Calculated properties

At the r2SCAN meta-GGA level, a neutral Zr vacancy in NaZnZr2F11 (space group C2/m) (Zr-rich) shows a change of net moment of 0.0 μB.

At the r2SCAN+rVV10 level, C21H15N3O (space group P-1, No. 2) shows an energy above hull of 205 meV/atom, a cohesive energy of 5.37 eV/atom and a density of 1.45 g/cm³.

According to DFT (PBEsol), PbHgS (space group Pmn21, No. 31) has a volume of 28.7 Å³/atom.

According to r2SCAN meta-GGA, RhZrSi (space group Pnma, No. 62) (remark: metallic, and in good metals electrons carry most of the heat) has an electronic thermal conductivity by Wiedemann Franz at 300 K of 9.9 W/(m K), a bulk over shear modulus of 1.86, a longitudinal sound speed of 6.54 km/s, a transverse sound speed of 3.66 km/s, a mean sound speed of 4.08 km/s, a Debye temperature of 482 K and a minimum lattice thermal conductivity of 1.2 W/(m K).

At the vdW-DF3-opt1 level, cubic Al3Ti (uniaxial [110] strain of +0.5%) shows a lowest optical phonon at the zone centre (negative if imaginary) of 253.4 cm⁻¹.

According to r2SCAN+rVV10, a-Ge27Te38Se35 (remark: a learned potential made the glass) has a density of 4.88 g/cm³.

According to r2SCAN meta-GGA, NbAs2 (space group C2/m, No. 12) ((001)-plane biaxial strain: +2.4%, cell clamped out of plane) has a mean distance to the nearest neighbour of 2.653 Å, a shortest distance from Nb to its first shell of neighbours of 2.698 Å and a longest distance from Nb to its first shell of neighbours of 3.497 Å.

According to RPBE, the BeMgTe2 (102) surface (space group I-42d, No. 122) has an adsorption energy of H by RPBE of 1.17 eV.

At the r2SCAN meta-GGA level, LaYAs2O8 (space group I-4, No. 82) (calculated at 300 K) shows a lattice thermal conductivity within one 100 nm grain (a) of 4.9 W/(m K), a lattice thermal conductivity within one 100 nm grain (b) of 4.9 W/(m K) and a lattice thermal conductivity within one 100 nm grain (c) of 3.3 W/(m K).

At the r2SCAN meta-GGA level, Hg3Ho (space group P63/mmc, No. 194) shows an interband ε2 (0.5 eV) of 106, an interband ε2 (0.75 eV) of 62, an interband ε2 (1 eV) of 49, an interband ε2 (1.25 eV) of 34, an interband ε2 (1.5 eV) of 27 and an interband ε2 (2 eV) of 13.

At the r2SCAN meta-GGA level, Ca3MgAl (space group Pm-3m) shows a field gradient Vzz (Mg) of -0.95 ×10²¹ V/m², a field gradient's asymmetry (Mg) of 0.00, a quadrupole coupling size (Mg) of 4.59 MHz, a highest NQR line (Mg) of 1.38 MHz, a field gradient Vzz (Al) of -3.14 ×10²¹ V/m² and a field gradient's asymmetry (Al) of 0.00.

At the r2SCAN+rVV10 level, Zr2As5 (space group Cmcm, No. 63) shows a plasma frequency of 4.05 eV, a rms Fermi velocity of 5.80 ×10⁵ m/s, a resistivity times mean free path of 20.1 ×10⁻¹⁶ Ω m², a lowest plasma frequency of 1.19 eV, a highest plasma frequency of 4.92 eV and a resistivity times mean free path along best axis of 13.7 ×10⁻¹⁶ Ω m².

According to r2SCAN+rVV10, CsTaBr6 (space group F-43m) has a field gradient Vzz (Cs) of 0.00 ×10²¹ V/m², a field gradient Vzz (Ta) of 0.00 ×10²¹ V/m², a field gradient Vzz (Br) of 19.9 ×10²¹ V/m², a field gradient's asymmetry (Br) of 0.31, a quadrupole coupling size (Br) of 148 MHz and a highest NQR line (Br) of 75.3 MHz.

According to r2SCAN meta-GGA, CoYLa (space group Immm, No. 71) has a lowest optical phonon at the zone centre (negative if imaginary) of 54.85 cm⁻¹.

At the r2SCAN with HSE06 band edges level, the K vacancy in K4B10O19H4 (space group C2/c, No. 15) (8f (0.22, 0.39, 0.35), growth conditions giving the lowest defect formation energy) (remark: further charges may be stable) shows a formation energy with Fermi level at valence band top (charge 0) of 1.32 eV and a formation energy with Fermi level at valence band top (charge -1) of 3.63 eV.

According to r2SCAN meta-GGA, RuAsP (space group P2/m) (at 300 K) has a lattice thermal conductivity of 28 W/(m K), an isotopically pure lattice thermal conductivity of 30 W/(m K), a lattice thermal conductivity in 100 nm grains of 16 W/(m K), a lattice thermal diffusivity of 12 mm²/s, an isochoric heat capacity of 2.31 MJ/(m³ K) and a heat capacity weighted anharmonic linewidth percent of frequency of 0.44.

At the r2SCAN meta-GGA level, C2H9BKN (space group P21/c, No. 14) shows a r2SCAN gap without the coupling of 4.15 eV.

According to r2SCAN meta-GGA, LaScPt (space group P4/nmm) has a width of hyperbolic range of 0.00 eV and a mean interband ε2 from 800 to 2500 nm of 20.

According to SOGGA, Na2GeN2 (space group I4/mmm, No. 139) has a lowest optical phonon at the zone centre (negative if imaginary) of 99.92 cm⁻¹.

At the r2SCAN + spin-orbit coupling level, Cu2Te2Se5 (space group C2/m, No. 12) (remark: The undoped crystal's own electrons and holes change the coefficient by 10 μV/K or more up to 10²¹ per cm³ at 300 K, up to 10²¹ at 600 K and up to 10²¹ at 900 K, and the second set's often at heavier doping and lower temperature too. Those values hang on the overlap, and on giving electrons and holes the same relaxation time. r2SCAN can close a real gap) shows a undoped carriers of each sign (300 K) of 1.8e+20 per cm³, a undoped carriers of each sign (600 K) of 3.2e+20 per cm³ and a undoped carriers of each sign (900 K) of 5e+20 per cm³.

At the r2SCAN meta-GGA level, ordered AgTe0.5S0.5 (space group C2, No. 5) shows a states at the Fermi level of 0.34 per eV per atom.

At the r2SCAN meta-GGA level, IrAlTlO6 (space group P-31c, No. 163) shows a sizes of spin moments (with spin-orbit coupling, Ir) of 0.92 μB and a sizes of spin moments (with spin-orbit coupling, O) of 0.14 μB.

At the r2SCAN meta-GGA level, YSr5O6 (space group C2/m, No. 12) shows a magnetic moment of 0.00 μB/atom.

According to r2SCAN+rVV10, Pm-3m ScPd3(110) on Fm-3m SrF2(110) (remark: this method failed a lab check: work of separation) has a work of separation of 1.40 J/m².

At the DFT (PBEsol) level, Mo4Nb (space group R-3m, No. 166) shows a lowest optical phonon at the zone centre (negative if imaginary) of 205.2 cm⁻¹.

According to r2SCAN+rVV10, C28H14F10N4 (space group P-1, No. 2) has an energy above hull of 406 meV/atom, a cohesive energy of 5.21 eV/atom and a density of 1.68 g/cm³.

According to r2SCAN + spin-orbit coupling, GaCuTe2 (space group P3m1, No. 156) (remark: The undoped crystal's own electrons and holes change the coefficient by 10 μV/K or more up to 10²⁰ per cm³ at 300 K, up to 10²¹ at 600 K and up to 10²¹ at 900 K, and the second set's often at heavier doping and lower temperature too. Those values, of which some even have their sign reversed, hang on the overlap, and on giving electrons and holes the same relaxation time. r2SCAN can close a real gap) has a undoped conductivity over relaxation time (a, 300 K) of 26 ×10¹⁸ per Ω m s, a undoped conductivity over relaxation time (a, 600 K) of 36 ×10¹⁸ per Ω m s, a undoped conductivity over relaxation time (a, 900 K) of 47 ×10¹⁸ per Ω m s, a undoped conductivity over relaxation time (c, 300 K) of 18 ×10¹⁸ per Ω m s, a undoped conductivity over relaxation time (c, 600 K) of 20 ×10¹⁸ per Ω m s and a undoped conductivity over relaxation time (c, 900 K) of 23 ×10¹⁸ per Ω m s.

At the r2SCAN with HSE06 band edges level, Sr on Ag's site in AgAlO2 (space group Pna21) shows a transition level above valence band (+1/0) of 2.32 eV and a transition level below conduction band (+1/0) of 0.07 eV.

According to r2SCAN meta-GGA, Ni2YGe2 (space group I4/mmm, No. 139) has an interband ε2 (3 eV) of 9.7 and an interband ε2 (5 eV) of 9.9.

At the r2SCAN meta-GGA level, ScRh2Ga (space group Fm-3m) shows a shear modulus of 90.0 GPa, a Young's modulus of 232 GPa, a Poisson ratio of 0.29, a density of 9.00 g/cm³, a hydrostatic bulk modulus of 182 GPa and a universal anisotropy index of 0.00.

At the r2SCAN meta-GGA level, Mo4ThK4O16 (space group I41/a, No. 88) shows a quadrupole coupling size (Th) of 1988 MHz, a highest NQR line (Th) of 596 MHz, a field gradient Vzz (Mo) of -4.41 ×10²¹ V/m², a field gradient's asymmetry (Mo) of 0.89, a quadrupole coupling size (Mo) of 2.35 MHz and a highest NQR line (Mo) of 0.633 MHz.

According to r2SCAN meta-GGA, K2SiH2F4 (space group C2/m) has a mean Bader basin volume (K) of 18.5 Å³, a mean Bader basin volume (Si) of 2.9 Å³, a mean Bader basin volume (H) of 10.4 Å³ and a mean Bader basin volume (F) of 14.3 Å³.